DFT results

Crystal, Symmetry, Method, Result
Cu7Pd2, "P-31m, No. 162", EAM (force field), unit cell volume 113.8 Å³; number of formula units Z 1
La8Ni2Cr2O17, C2, PBE+U, cell volume 788.8 Å³; number of atoms in the cell 58